DFT results

Compound  Symmetry  Functional  Result
SnCSi  P3m1  hybrid DFT (HSE06)  conventional cell volume (Z = 2) 105.8 Å³
SrMg₂CO  P3m1  SevenNet-l3i5 (machine-learned potential)  cell volume 79.98 Å³; number of formula units Z 1
Ti3PtS8  R-3m  PET-OMat-S+D3(BJ) (machine-learned potential)  cell volume (hexagonal axes, 36 atoms) 676.3 Å³
HfZrO4  P21/c  SevenNet-0 (machine-learned potential)  unit cell volume 156.3 Å³; number of atoms in the cell 12; volume per atom 13.03 Å³
Nb₂TlC  R-3m  DFT (r2SCAN)  volume of the conventional unit cell (hexagonal axes, 24 atoms) 399.6 Å³; volume per atom 16.65 Å³
Th₃Co₂Tl₂  Cmmm  DFT (r2SCAN)  conventional cell volume 335.2 Å³; number of atoms in the cell 14; volume per atom 23.94 Å³
Sc₂Co₃Ga  R-3m  DFT (LDA)  volume of the conventional unit cell (hexagonal axes, Z = 3) 237.3 Å³; volume per atom 13.18 Å³
CaZnOS (calcium zinc oxysulfide)  P3m1  DFT (r2SCAN)  volume of the conventional unit cell (4 atoms) 68.98 Å³; volume per atom 17.24 Å³
KBaInMoO6  F-43m  DFT (r2SCAN)  unit cell volume (40 atoms) 544.0 Å³; volume per atom 13.60 Å³
HfTi₅C₅  C2/m  DFT-PBEsol  unit cell volume (22 atoms) 248.6 Å³
Cs₂LiGaAs₂  Ibam  r²SCAN+rVV10  unit cell volume 686.9 Å³; number of formula units Z 4; volume per atom 28.62 Å³
millerite (nickel monosulfide)  -  vdW-DF2  cell volume V (hexagonal axes, Z = 9) 279.4 Å³
NbVO₅  Pnma  MACE-MPA-0+D3(BJ) (machine-learned potential)  volume of the unit cell (28 atoms) 479.3 Å³
CaVSi₂O₆  C2/c  r²SCAN+U  volume of the conventional unit cell 452.4 Å³; number of atoms in the cell 40
BaAgTaS₄  P2₁/m  r²SCAN+rVV10  conventional cell volume (Z = 2) 358.5 Å³
Sc4Au4SnGe3  P-43m  SCAN  unit cell volume 244.6 Å³; number of formula units Z 1